Simulation summary

r2SCAN meta-GGA run on BaMgAuGa2 in Imm2, No. 44 finished: unit cell volume (Z = 2) = 236.5 Å³
SCAN run on W2AlSi3 in P4mm, No. 99 finished: unit cell volume = 82.24 Å³, number of formula units Z = 1
r2SCAN meta-GGA run on ThPd in Cmcm, No. 63 finished: unit cell volume (8 atoms) = 197.5 Å³
r2SCAN+rVV10 run on HfTiSi in P-62m finished: unit cell volume = 152.9 Å³, number of formula units Z = 3, volume per atom = 16.99 Å³
DFT (PBE) run on Nb8C7N in P-3m1, No. 164 finished: unit cell volume (Z = 1) = 178.7 Å³
r2SCAN meta-GGA run on CrF2 (chromium(II) fluoride) in P2_1/c, No. 14 finished: unit cell volume (6 atoms) = 78.18 Å³
r2SCAN+SOC run on Zn3Si in Cmmm, No. 65 finished: unit cell volume (8 atoms) = 116.7 Å³
r2SCAN meta-GGA run on MnRuF6 in R-3, No. 148 finished: unit cell volume (hexagonal axes, Z = 3) = 311.3 Å³
r2SCAN meta-GGA run on ScO2 (scandium dioxide) in C2/m, No. 12 finished: unit cell volume = 126.8 Å³, number of atoms in the cell = 12
r2SCAN meta-GGA run on fcc lanthanum trihydride finished: unit cell volume (16 atoms) = 172.3 Å³
DFT (PBE) run on Li7MnAs4 in P-42m, No. 111 finished: unit cell volume = 228.0 Å³, number of atoms in the cell = 12
r2SCAN meta-GGA run on Ag4In3Sn2 in P6_3/mmc, No. 194 finished: unit cell volume = 420.3 Å³, number of formula units Z = 2
r2SCAN meta-GGA run on TaRhCo in P6_3/mmc, No. 194 finished: unit cell volume (6 atoms) = 81.91 Å³
PET-OMAD-S (machine-learned potential) run on PtRh in I4_1/amd, No. 141 finished: unit cell volume = 113.5 Å³, number of atoms in the cell = 8
r2SCAN+U run on MgFeCr4O8 in Cm finished: unit cell volume (Z = 2) = 293.4 Å³, volume per atom = 10.48 Å³
r2SCAN meta-GGA run on HfVN2 in P63/mmc finished: unit cell volume (8 atoms) = 85.76 Å³
r2SCAN meta-GGA run on Sc2RhIn in Fm-3m, No. 225 finished: unit cell volume (Z = 4) = 309.6 Å³
HSE06+D3 run on SnS2Cl2 in P21/c finished: unit cell volume = 233.1 Å³, number of atoms in the cell = 10, volume per atom = 23.31 Å³
rVV10 run on C6H12N2Te4 in P-1, No. 2 finished: unit cell volume = 322.1 Å³, number of formula units Z = 1
HSE06 hybrid DFT run on In4Al2AsPSb4 in C2, No. 5 finished: unit cell volume (Z = 2) = 723.5 Å³
r2SCAN meta-GGA run on CsTlCu2Br4 in I222, No. 23 finished: unit cell volume (16 atoms) = 557.4 Å³
r2SCAN meta-GGA run on SiP2O7 (silicon pyrophosphate) in R-3, No. 148 finished: unit cell volume (hexagonal axes, 30 atoms) = 348.0 Å³
r2SCAN meta-GGA run on MoGa2B in P-1, No. 2 finished: unit cell volume = 232.3 Å³, number of formula units Z = 4
r2SCAN meta-GGA run on BaSrHfZrO6 in F-43m, No. 216 finished: unit cell volume = 574.8 Å³, number of atoms in the cell = 40
HSE06 hybrid DFT run on TiSi3C4 in P-4m2 finished: unit cell volume (8 atoms) = 87.40 Å³
PET-OMat-S (machine-learned potential) run on Ba2MnO3 in Immm finished: unit cell volume = 217.1 Å³, number of formula units Z = 2
r2SCAN meta-GGA run on CsLi3Ti2F12 in P312, No. 149 finished: unit cell volume = 639.4 Å³, number of formula units Z = 1
DFT (PBE) run on Ca2IrIn in Fm-3m, No. 225 finished: unit cell volume = 375.0 Å³, number of atoms in the cell = 16
SG4 run on Zn2Sn2BiAsSb2 in P1, No. 1 finished: unit cell volume = 239.7 Å³, number of formula units Z = 1
rev-vdW-DF2 run on Sc2Ge2Te5 in P-3m1, No. 164 finished: unit cell volume (9 atoms) = 256.8 Å³
DFT (PBEsol) run on GeSi5 in Imm2 finished: unit cell volume (12 atoms) = 245.2 Å³
DFT-LDA run on RbRhTe2 in R-3m, No. 166 finished: unit cell volume (hexagonal axes, 12 atoms) = 335.7 Å³